First-principles data

- ordered In₀.₂₅Al₀.₂₅Ga₀.₅Te₀.₂₅Se₀.₇₅ (No. 8): LDA unit cell volume (16 atoms) 424.1 Å³, volume per atom 26.51 Å³
- cubic TiIrPdCu (F$\bar{4}$3m): rMS-RPBEl unit cell volume (16 atoms) 223.1 Å³, volume per atom 13.94 Å³
- Sr2MnB2O6 (P21/c): PBE+U unit cell volume 301.0 Å³, number of formula units Z 2
- cubic K$_3$Na (Fm$\bar{3}$m): PET-OMAD-S (machine-learned potential) unit cell volume 969.8 Å³, number of atoms in the cell 16